First-principles data

| Formula | Symmetry | Functional | Result | lab value |
|---|---|---|---|---|
| rhombohedral CoLaO3 | R-3c | r2SCAN+U | density ρ 7.32 g/cc | density 7.3 g/cm³ (perovskite, from unit-cell volume) |
| orthorhombic YO4N | Pmmn | r2SCAN+D4 | density ρ 4.01 g/cc; formation energy with respect to competing phases 72 meV per atom | - |